{"compound": "YNi4Al", "space_group": "Cmmm", "method": "r2SCAN meta-GGA", "single-crystal elastic constant C11 [GPa]": 239, "single-crystal elastic constant C12 [GPa]": 95.5, "single-crystal elastic constant C13 [GPa]": 107, "single-crystal elastic constant C22 [GPa]": 253, "single-crystal elastic constant C23 [GPa]": 93.5, "single-crystal elastic constant C33 [GPa]": 286}
{"compound": "NdVGe3", "space_group": "P63/mmc", "method": "r2SCAN meta-GGA", "single-crystal elastic constant C11 [GPa]": 199, "single-crystal elastic constant C12 [GPa]": 67.9, "single-crystal elastic constant C13 [GPa]": 44.2, "single-crystal elastic constant C33 [GPa]": 150, "single-crystal elastic constant C44 [GPa]": 64.6}
{"compound": "Ba2Ir4In13", "space_group": "Cmc21", "method": "r2SCAN meta-GGA", "single-crystal elastic constant C11 [GPa]": 124, "single-crystal elastic constant C12 [GPa]": 54.6, "single-crystal elastic constant C13 [GPa]": 44.4, "single-crystal elastic constant C22 [GPa]": 127, "single-crystal elastic constant C23 [GPa]": 56.3, "single-crystal elastic constant C33 [GPa]": 136}
{"compound": "Ba2AgO4", "space_group": "I4/mmm", "method": "r2SCAN meta-GGA", "single-crystal elastic constant C11 [GPa]": 189, "single-crystal elastic constant C12 [GPa]": 56.1, "single-crystal elastic constant C13 [GPa]": 56.9, "single-crystal elastic constant C33 [GPa]": 190, "single-crystal elastic constant C44 [GPa]": 38.0, "single-crystal elastic constant C66 [GPa]": 45.5}
{"compound": "Mg2B", "space_group": "R-3m", "method": "r2SCAN meta-GGA", "single-crystal elastic constant C11 [GPa]": 190, "single-crystal elastic constant C12 [GPa]": 34.0, "single-crystal elastic constant C13 [GPa]": 17.7, "single-crystal elastic constant C33 [GPa]": 119, "single-crystal elastic constant C44 [GPa]": 23.6, "single-crystal elastic constant C14 [GPa]": 3.4}
{"compound": "BaNbF6", "space_group": "P-1", "method": "r2SCAN meta-GGA", "single-crystal elastic constant C44 [GPa]": 31.3, "single-crystal elastic constant C55 [GPa]": 35.2, "single-crystal elastic constant C66 [GPa]": 28.2, "single-crystal elastic constant C14 [GPa]": -3.5, "single-crystal elastic constant C15 [GPa]": -1.3, "single-crystal elastic constant C16 [GPa]": 3.9}
{"compound": "LaGa3", "space_group": "C2/m", "method": "r2SCAN meta-GGA", "single-crystal elastic constant C46 [GPa]": 4.7}
{"compound": "Nd3Cu4Sn4", "space_group": "Immm", "method": "r2SCAN meta-GGA", "single-crystal elastic constant C11 [GPa]": 158, "single-crystal elastic constant C12 [GPa]": 60.5, "single-crystal elastic constant C13 [GPa]": 47.3, "single-crystal elastic constant C22 [GPa]": 141, "single-crystal elastic constant C23 [GPa]": 38.4, "single-crystal elastic constant C33 [GPa]": 163}